Calculations on Rb2PbO3 (space group No. 36) with r2SCAN yield a theoretical Eg of the non-polar reference phase of 1.84 eV.
Calculations on BaAlSiH (space group No. 156) with r2SCAN yield a barium electric field gradient (Vzz) of 2.89 ×10²¹ V/m², an EFG asymmetry (Ba) of 0.00, a Ba NQCC (absolute value) of 16.5 MHz, a highest pure quadrupole resonance frequency of barium of 8.25 MHz, an aluminum electric field gradient (Vzz) of 1.29 ×10²¹ V/m² and an EFG asymmetry (Al) of 0.00.